Computed values

Formula	Symmetry	Case	Method	Remark	Result
Ba<sub>3</sub>Hf<sub>2</sub>O<sub>7</sub>	I4/mmm	antisite Hf on the Ba sublattice (Hf<sub>Ba</sub>), 4e Wyckoff site, (x, y, z) = (0, 0, 0.19)	r2SCAN with HSE06 band edges	further charges may be stable	zero phonon line (hole capture at charge +1) 4.36 eV; relaxation energy (hole capture at charge +1) 1.91 eV; mean phonon energy (hole capture at charge +1) 35 meV; lower bound on the Huang Rhys factor (hole capture at charge +1) 54.3; classical barrier to nonradiative capture (hole capture at charge +1) 0.78 eV; emission peak if radiative (hole capture at charge +1) 2.44 eV
SrFeSbO<sub>5</sub>	C2/c	-	r2SCAN+U	-	mean phonon frequency (Sr) 133 cm-1; mean phonon frequency (Fe) 283 cm-1; mean phonon frequency (Sb) 241 cm-1; mean phonon frequency (O) 438 cm-1
YbFe<sub>6</sub>Ge<sub>6</sub>	P6/mmm	-	DFT (r2SCAN)	-	net moment 0.00 μB per atom
ordered Mg<sub>0.2</sub>Hg<sub>0.4</sub>Cd<sub>0.4</sub>Se	I-4m2	-	hybrid DFT (HSE06)	-	calculated band gap 0.97 eV
BaPd2F8	C2/m	-	DFT (r2SCAN)	-	mean electron mass 3.00 electron masses
BaEuCu2Se2F2	P4mm	-	WC	-	largest spin moment on one atom 6.776 μB
(H<sub>3</sub>O)Ga(H<sub>5</sub>O<sub>2</sub>)F<sub>5</sub>·2H<sub>2</sub>O	Pc	-	r2SCAN+rVV10	-	energy above hull 2 meV/atom; cohesive energy 3.70 eV/atom; density 2.24 g/cm³
L21 HfPd<sub>2</sub>Sn	-	-	DFT (PBEsol)	-	lowest optical phonon at the zone centre (negative if imaginary) 90.50 cm⁻¹
ordered Cd<sub>0.6</sub>Zn<sub>0.4</sub>Te<sub>0.2</sub>Se<sub>0.8</sub>	Imm2	-	r2SCAN + spin-orbit coupling	The undoped crystal's own electrons and holes change the coefficient by 10 μV/K or more up to 10¹⁸ per cm³ at 900 K, and the second set's often at heavier doping and lower temperature too. Those values hang on the gap, and on giving electrons and holes the same relaxation time. r2SCAN usually makes a gap too narrow. HSE06 gives these bands a gap of 1.21 eV	undoped carriers of each sign (600 K) 6e+15 per cm³; undoped carriers of each sign (900 K) 1.5e+17 per cm³
Co<sub>4</sub>Ga<sub>3</sub>Sn	R-3m	-	DFT (r2SCAN)	-	log moment slope with log volume 2.16; hydrostatic bulk modulus 164 GPa
rankinite (tricalcium disilicate)	-	neutral Si vacancy (V<sub>Si</sub>), 4e site (0.43, 0.73, 0.3), under Si-rich conditions	DFT (r2SCAN)	-	change of net moment 0.0 μB
UPo<sub>3</sub>	P2<sub>1</sub>/m	-	r2SCAN+rVV10	-	volume 36.4 Å³ per atom
FeNi<sub>3</sub>Pt<sub>12</sub>	P4/mmm	-	DFT (r2SCAN)	-	field gradient Vzz (Fe) -0.48 ×10²¹ V/m²; field gradient's asymmetry (Fe) 0.00
G-phase Sc<sub>6</sub>Co<sub>16</sub>Si<sub>7</sub>	-	-	DFT (r2SCAN)	-	rms displacement along one axis at 298 K (Sc) 0.071 Å; rms displacement along one axis at 298 K (Co) 0.064 Å; rms displacement along one axis at 298 K (Si) 0.067 Å
Ca<sub>3</sub>Cd<sub>2</sub>As<sub>4</sub>	C2/m	-	DFT (r2SCAN)	-	density of states within about 0.2 eV of the Fermi level 0.085 states/eV per atom; shear modulus (Hill average) 27.79 GPa; Young's modulus (Hill average) 70.45 GPa; Poisson's ratio (Hill average) 0.268; longitudinal speed of sound in a polycrystal 4.221 km/s; transverse speed of sound in a polycrystal 2.378 km/s
Ta<sub>6</sub>Fe<sub>7</sub> mu phase	-	-	DFT (r2SCAN)	-	largest spin moment within a sphere 2.60 μB
Ni4RhZn5	P4/mmm	-	DFT (r2SCAN)	-	nearest neighbours (Ni–Zn) 2.47 Å; nearest neighbours (Rh–Zn) 2.56 Å
LaAgTe2	P21/c	-	hybrid DFT (HSE06)	-	calculated band gap 1.91 eV
K<sub>2</sub>BiUO<sub>6</sub>	P4/m	-	hybrid DFT (HSE06)	-	calculated band gap 1.92 eV
LaCuSnSe<sub>3</sub>	P2<sub>1</sub>/m	mobile electrons	r2SCAN + spin-orbit coupling	The undoped crystal's own electrons and holes change the coefficient by 10 μV/K or more up to 10¹⁸ per cm³ at 900 K, and the second set's often at heavier doping and lower temperature too. Those values hang on the gap, and on giving electrons and holes the same relaxation time. r2SCAN usually makes a gap too narrow	Seebeck coefficient at 600 K (doping 1e+18 per cm³) -586 μV/K; Seebeck coefficient at 600 K (doping 1e+19 per cm³) -388 μV/K; Seebeck coefficient at 600 K (doping 1e+20 per cm³) -200 μV/K; Seebeck coefficient at 600 K (doping 1e+21 per cm³) -60 μV/K
β-Ga<sub>1.75</sub>In<sub>0.25</sub>O<sub>3</sub>–β-Al<sub>1.25</sub>In<sub>0.5</sub>Ga<sub>0.25</sub>O<sub>3</sub> heterointerface grown on β-Al<sub>0.25</sub>In<sub>0.5</sub>Ga<sub>1.25</sub>O<sub>3</sub>(−201)	-	-	a dielectric-dependent hybrid + spin-orbit coupling	this method failed a lab check: barrier for holes	hole barrier from the first layer into the second 0.170 eV
Y<sub>2</sub>HfP<sub>3</sub>	P-3m1	Y-site Er (Er<sub>Y</sub>), on 1 of 8 sublattice sites	DFT (PBEsol)	-	lattice constant a 3.838 Å; lattice constant c 9.490 Å; mean distance from the doped site to its 6 nearest neighbours 2.756 Å; change in volume per atom -0.169 %
NbW	Fd-3m	-	DFT-LDA	-	density of states within about 0.2 eV of the Fermi level 0.577 states/eV per atom; mean Fermi velocity 8.202 10⁵ m/s
brownmillerite dicalcium aluminate	-	-	DFT (r2SCAN)	signs depend on the cell's orientation	ions' part of the Pockels coefficient (r33) -0.95 pm/V; ions' part of the Pockels coefficient (r13) 0.36 pm/V; ions' part of the Pockels coefficient (r51) 0.04 pm/V; ions' part of the Pockels coefficient (r23) 0.01 pm/V; ions' part of the Pockels coefficient (r42) -0.04 pm/V